Simulation summary

| formula | symmetry | method | largest shear thickness coupling k2 [%] | largest clamped film e31f [C/m²] | largest harvesting figure [GPa] |
|---|---|---|---|---|---|
| Na3Y3(BO3)4 | #186 | r2SCAN meta-GGA | 2.2 | 0.26 | 0.64 |
| In5P3S3 | Pmm2 | r2SCAN+rVV10 and r2SCAN | 5.4 | 0.33 | 1.2 |
| Sn2GeSi | #122 | r2SCAN meta-GGA | 0.0 | 0.03 | 0.01 |
| Zn2WMoN4 | #187 | r2SCAN meta-GGA | 0.2 | 0.45 | 0.62 |
| Ca2LaRuO6 | #7 | r2SCAN and HSE06 | 0.8 | 0.55 | 1.5 |